Simulation summary

With r²SCAN+rVV10 shifted to the HSE06 gap, we obtain for cerium indium plutonium selenide (CeIn2PuSe4) (P2/m) a refractive index at long wavelengths of 2.76, an electronic permittivity of 7.64, a refractive index at 589 nm of 3.13, a birefringence at long wavelengths of 0.024, a birefringence at 589 nm of 0.121 and an onset of direct absorption at 1 per μm of 1.52 eV.
With DFT (r2SCAN), we obtain for In2WO6 (P212121) an elastic constant (C44) of 70.3 GPa, an elastic constant (C55) of 59.3 GPa and an elastic constant (C66) of 60.4 GPa.
With DFT (r2SCAN), we obtain for ScAsO3 (R3m) (evaluated at temperature T = 300 K) a frequency below which heat is carried (50%) of 52 cm-1 and a frequency below which heat is carried (90%) of 120 cm-1.
Calculations on strontium beryllium oxide (Sr2BeO3) (Cmce) with DFT (r2SCAN) yield a volume of 13.2 Å³ per atom.